DFT results

With DFT-r2SCAN, we obtain for Sc4MgIr3 in R-3m a states at the Fermi level per eV per atom of its element (Sc 3d) of 0.27 and a states at the Fermi level per eV per atom of its element (Ir 5d) of 0.11.
Calculations on NiPdSe in Pnma with DFT-r2SCAN yield a states at the Fermi level per eV per atom of its element (Ni 3d) of 0.76, a states at the Fermi level per eV per atom of its element (Pd 4d) of 0.36 and a states at the Fermi level per eV per atom of its element (Se 4p) of 0.38.
Calculations on URu2Zn in P4/mmm with DFT-r2SCAN yield a states at the Fermi level per eV per atom of its element (U 6d) of 0.12, a states at the Fermi level per eV per atom of its element (U 5f) of 1.38, a states at the Fermi level per eV per atom of its element (Ru 4d) of 0.16 and a states at the Fermi level per eV per atom of its element (Zn 3d) of 0.009.
With DFT-r2SCAN, we obtain for ZrPd7As2 in I4/mmm a states at the Fermi level per eV per atom of its element (Zr 4d) of 0.32, a states at the Fermi level per eV per atom of its element (Pd 4d) of 0.31, a states at the Fermi level per eV per atom of its element (As 4s) of 0.055 and a states at the Fermi level per eV per atom of its element (As 4p) of 0.64.
With DFT-r2SCAN, we obtain for ordered CoGa0.75Al0.25 in P4/mmm a states at the Fermi level per eV per atom of its element (Co 3d) of 0.43, a states at the Fermi level per eV per atom of its element (Ga 4s) of 0.010, a states at the Fermi level per eV per atom of its element (Ga 4p) of 0.11 and a states at the Fermi level per eV per atom of its element (Al 3p) of 0.10.
Calculations on Y6Ni2Cu in Immm with DFT-r2SCAN yield a states at the Fermi level per eV per atom of its element (Y 4d) of 0.92, a states at the Fermi level per eV per atom of its element (Ni 3d) of 0.27 and a states at the Fermi level per eV per atom of its element (Cu 3d) of 0.11.
With DFT-r2SCAN, we obtain for NbFeRuIr in Pmmm a states at the Fermi level per eV per atom of its element (Nb 4d) of 0.36, a states at the Fermi level per eV per atom of its element (Fe 3d) of 0.77, a states at the Fermi level per eV per atom of its element (Ru 4d) of 0.57 and a states at the Fermi level per eV per atom of its element (Ir 5d) of 0.34.
Calculations on LaPt5Ge2 in Immm with DFT-r2SCAN yield a states at the Fermi level per eV per atom of its element (La 5d) of 0.39, a states at the Fermi level per eV per atom of its element (La 4f) of 0.073, a states at the Fermi level per eV per atom of its element (Pt 5d) of 0.39, a states at the Fermi level per eV per atom of its element (Ge 4s) of 0.031 and a states at the Fermi level per eV per atom of its element (Ge 4p) of 0.31.